Calculated properties

* trigonal Sr3HfGe2O9 in #164: r2SCAN meta-GGA electron effective mass 0.34 m₀
* CsCuAs in C2/m, -1.5% biaxial strain in the (100) plane: GGA-PBEsol mean density of states in a window of roughly ±0.2 eV centred on E_F 0.677 states/eV per atom
* hexagonal Ti2GaC(0001)/hexagonal ruthenium(0001) interface: r2SCAN+rVV10 work of separation 5.53 J m⁻², minimum interfacial distance 2.49 angstrom, work function of Ti2GaC minus that of Ru -0.346 eV
* rhombohedral La3Pd4 in #148: phonons alone in r2SCAN, at 300 K electronic mean free path ℓ at room temperature from r²SCAN, with any spin–orbit coupling correction included 3.1 nm, intrinsic (phonon-limited) resistivity ρ_e-ph at room temperature (r²SCAN plus SOC correction, if any) 91.09 μΩ·cm
* CrCoRh in Cmcm: r2SCAN meta-GGA magnetization M 0.00 μB per atom
* HfAuCu4 in F-43m, +2% biaxial strain in the (001) plane: r2SCAN meta-GGA lowest zone-center optical phonon frequency (negative if imaginary) 91.59 cm^-1
* FrTl2F7 in Cmmm: r2SCAN shifted to the HSE06 gap with spin–orbit coupling refractive index for 589 nm light polarised parallel to the a-axis 1.69, refractive index for 589 nm light polarised parallel to the b-axis 1.67, refractive index along the c axis at 589 nm 1.66
* (001)-oriented tetragonal V5Ge2B surface in #140: r2SCAN meta-GGA E_surf 2.02 J m⁻²
* orthorhombic CaGeTe2 in #74: GGA-PBEsol formation energy -0.81 eV atom⁻¹
* PbTa2O6 in P4/mmm: GGA-PBEsol average high-frequency dielectric constant 6.126, directionally averaged long-wavelength refractive index 2.475, double refraction (n_e − n_o) -0.068
* Pb2CdI6 in P-31m: r2SCAN+rVV10 shifted to the HSE06 gap photon energy at which the direct absorption coefficient reaches 1 μm⁻¹ 3.32 eV, theoretical offset of the absorption onset above the band gap 0.27 eV, photon energy at which the direct absorption coefficient reaches 10 μm⁻¹ 3.84 eV, 589 nm absorption coefficient due to k-conserving transitions 0.00 per μm, photovoltaic efficiency limit of a 0.5 μm film from direct optical transitions 1.9 %
* tetragonal ZrGeO4 in #119: GGA-PBEsol G_Hill 55.07 GPa, aggregate Young's modulus Y (VRH) 149.9 GPa, second-order elastic constant C11 306.9 GPa, second-order elastic constant C12 100.8 GPa, second-order elastic constant C13 136.8 GPa
* Sr3SnAs4 in Pnma, interstitial H: DD-RSH-CAM (1+/1-) transition level above the valence band 0.59 eV, (1+/1-) transition level below the conduction band 0.59 eV
* monoclinic SnGe2F8 in #12: r2SCAN+rVV10 (remark: elastically unstable) D_calc 4.25 g cm⁻³
* monoclinic NiICl in #12: r2SCAN+U+rVV10 electron effective mass 3.60 m₀
* monoclinic Y7Co3 in #4: r2SCAN meta-GGA nearest-neighbour bond length d(Y–Co) 2.68 angstrom
* InSiTe in R-3m, Sb on Te's site: r2SCAN+rVV10 with HSE06 band edges (0/1-) acceptor level above the valence band 0.03 eV, (0/1-) acceptor level below the conduction band 0.87 eV
* hexagonal BaIrGa in #194: r2SCAN meta-GGA ε_1 at 633 nm 6.5, imaginary relative permittivity (2nk) at 633 nm 28
* orthorhombic RbBr·H2O in #51: r2SCAN+rVV10 electron effective mass m_e* along the c direction 0.44 m₀, electron effective mass along a 0.45 m₀, b-axis electron effective mass 0.47 m₀
* hexagonal CsAcO2 in #194: GGA-PBEsol theoretical minimum direct band gap 2.774 eV
* orthorhombic Ba2CeS4 in #55: r2SCAN+rVV10 average volume of barium atoms by Bader partitioning 27.2 Å^3, average volume of cerium atoms by Bader partitioning 19.0 Å^3, average volume of sulfur atoms by Bader partitioning 33.0 Å^3
* tetragonal Rh2ZrSn in #139: r2SCAN meta-GGA main component V_zz of the EFG tensor at Sn 4.18 ×10²¹ V/m², tin electric field gradient (EFG) asymmetry parameter 0.00
* Ru2VGa in Fm-3m, electrons: HSE06 with spin–orbit coupling absolute Seebeck coefficient S(T = 600 K) at doping level N = 1e+18 cm⁻³ -9 uV/K, absolute Seebeck coefficient S(T = 600 K) at doping level N = 1e+19 cm⁻³ -26 uV/K, absolute Seebeck coefficient S(T = 600 K) at doping level N = 1e+20 cm⁻³ -116 uV/K, absolute Seebeck coefficient S(T = 600 K) at doping level N = 1e+21 cm⁻³ -58 uV/K
* cubic ScRhIrGa in #216: r2SCAN meta-GGA 3d-projected electron count per Sc site in the occupied bands 1.9, E_F-referenced center of mass of the occupied Sc 3d partial DOS -3.19 eV, 4d-projected electron count per Rh site in the occupied bands 8.4, E_F-referenced center of mass of the occupied Rh 4d partial DOS -3.07 eV, 5d-projected electron count per Ir site in the occupied bands 8.1, E_F-referenced center of mass of the occupied Ir 5d partial DOS -3.20 eV
* rhombohedral Sr2IrZn in #160: r2SCAN+rVV10 theoretical energy band gap 0.00 eV
* Bi3W2SbO12 in P1: r2SCAN meta-GGA (remark: signs depend on the cell's orientation) linear electrooptic coefficient r22 (electronic only) -1.49 pm/V, linear electrooptic coefficient r12 (electronic only) -0.75 pm/V, linear electrooptic coefficient r43 (electronic only) -0.74 pm/V, linear electrooptic coefficient r32 (electronic only) -0.70 pm/V, linear electrooptic coefficient r61 (electronic only) -0.78 pm/V, linear electrooptic coefficient r33 (electronic only) 0.16 pm/V
* rhombohedral Pd4Ga3Ge in #146, neutral missing Pd atom (next to 5 Ga, 2 Ge and 6 Pd), 32-atom simulation cell, with respect to the elemental phases: HSE06 hybrid DFT (remark: doubtful: it includes the strain energy of another functional's geometry) formation energy E_f 1.87 eV
* tetragonal ordered Ga0.4Al0.6P in #119, same cell size and shape as Ga2Al3As5: r2SCAN meta-GGA (remark: without LO-TO splitting) highest phonon wavenumber at q = 0 (without LO–TO splitting) 431 cm^-1
* Sc2Zn3Ga3 in Pmmm: r2SCAN meta-GGA unscreened Drude plasma frequency ħω_p 5.64 eV, minimum unscreened plasma energy over polarizations 5.56 eV, lowest plasmon excitation energy 14.22 eV, solar absorptance at zero transmittance 37 %, T_vis of a 10 nm film 14 %, spectral width of the hyperbolic regime 0.00 eV
* I4/mcm Zr2Ni(211) on Im-3m W(110): r2SCAN+rVV10 work of separation 4.93 J m⁻², minimum interfacial distance 2.43 angstrom, work function of Zr2Ni minus that of W -0.978 eV
* trigonal Ga2AlN2P in #156, In replacing Ga (next to 4 N), 1-in-8 replacement: r2SCAN meta-GGA ΔE_sub 0.76 eV
* HfZr2Ta2O11 in Pnna: r2SCAN meta-GGA D_calc 7.59 g cm⁻³, E_hull (compound itself excluded from the hull) 33 meV atom⁻¹, E_coh 7.49 eV atom⁻¹